Calculated properties

We ran GGA-PBEsol on YAlN$_{2}$ (space group P3m1) (at 1.5 GPa) (remark: without LO-TO splitting) and found that its highest phonon wavenumber at q = 0 (without LO–TO splitting) is 714 cm^-1.